## BeCd2Si2O7 in P-42_1m
r²SCAN results
cell volume: 267.4 Å³
number of atoms in the cell: 24

## Se2F in C2/m
LDA results
conventional cell volume (12 atoms): 212.2 Å³

## Cu2SiTe3 in Cm
BEEF-vdW results
unit cell volume (Z = 2): 329.3 Å³
volume per atom: 27.44 Å³

## Pb3SSe2 in P2_1/m
r²SCAN results
cell volume V (12 atoms): 342.2 Å³

## AgGaO5Se in C2/c
r²SCAN results
unit cell volume (Z = 4): 394.9 Å³
volume per atom: 12.34 Å³

## CaMgZn2Al2 in P-3m1
WC results
unit cell volume: 117.0 Å³
number of formula units Z: 1

## Bi4Sc5Se in I4/mmm
r²SCAN results
unit cell volume: 517.0 Å³
number of atoms in the cell: 20

## NbAg3Se4 in P-43m
PET-MAD-S 1.6+D3(BJ) (machine-learned potential) results
unit-cell volume: 232.1 Å³
number of formula units Z: 1

## L12 AgCu3
r²SCAN results
unit cell volume (4 atoms): 51.75 Å³
volume per atom: 12.94 Å³

## ZnCoOS in P3m1
SevenNet-0 (machine-learned potential) results
cell volume (4 atoms): 61.34 Å³

## B6O in R-3m
revPBE results
unit-cell volume (hexagonal axes, Z = 6): 314.6 Å³
volume per atom: 7.490 Å³

## Ti4Se5Te3 in Pm
r²SCAN+D3(BJ) results
unit-cell volume: 293.3 Å³
number of atoms in the cell: 12

## Ni6CoMn in P4/mmm
MEAM (force field) results
volume of the unit cell (8 atoms): 89.10 Å³
volume per atom: 11.14 Å³

## Ag3Cu in P-6m2
PET-OMat-S (machine-learned potential) results
volume of the conventional unit cell: 65.76 Å³
number of formula units Z: 1
volume per atom: 16.44 Å³

## Al2Ge3O9 in P-1
r²SCAN results
conventional cell volume (28 atoms): 255.1 Å³
volume per atom: 9.110 Å³

## CdGeN2 in I-42d
r²SCAN results
cell volume: 208.8 Å³
number of formula units Z: 4
volume per atom: 13.05 Å³

## UCeSr2O6 in P2_1/c
r²SCAN+U results
conventional cell volume: 323.4 Å³
number of formula units Z: 2
volume per atom: 16.17 Å³

## LuScF6 in P2/m
PBEsol results
remark: doubtful
unit cell volume: 102.6 Å³
number of atoms in the cell: 8

## Hg7CdS6Te2 in P3m1
PBEsol results
conventional cell volume: 440.4 Å³
number of formula units Z: 1
volume per atom: 27.52 Å³

## NbAsI in Cm
PBE results
conventional cell volume: 464.6 Å³
number of atoms in the cell: 18

## HfSi5N8 in I-4
PET-OMat-S (machine-learned potential) results
unit-cell volume (Z = 2): 299.1 Å³

## AlPtTh in P-62m
r²SCAN results
volume of the conventional unit cell (9 atoms): 192.1 Å³

## NiCu2Ge in Pmmn
r²SCAN+rVV10 results
volume of the conventional unit cell (Z = 2): 93.68 Å³

## Ni2PdFe2Mn in P4mm
MACE-MPA-0 (machine-learned potential) results
unit cell volume (Z = 1): 76.22 Å³
volume per atom: 12.70 Å³

## AlB3N4 in P-43m
PBE results
cell volume: 56.73 Å³
number of atoms in the cell: 8

## CsN2 in I4/mmm
PBEsol results
cell volume (6 atoms): 149.0 Å³

## B2SbP in P-4m2
PBEsol results
cell volume: 57.95 Å³
number of formula units Z: 1
volume per atom: 14.49 Å³

## Ga3Te2Se in C2/m
PET-OMAD-S+D3(BJ) (machine-learned potential) results
cell volume: 629.1 Å³
number of formula units Z: 4

## ZnSnTe2 in P3m1
LDA results
cell volume V: 246.2 Å³
number of atoms in the cell: 8

## VTaC2 in P-6m2
PET-OMAD-S (machine-learned potential) results
unit cell volume (4 atoms): 39.24 Å³

## PdSrSb in P-6m2
r²SCAN+rVV10 results
cell volume V: 80.31 Å³
number of atoms in the cell: 3
volume per atom: 26.77 Å³

## TiZrSr2O6 in I4/m
PBE results
unit cell volume (20 atoms): 263.5 Å³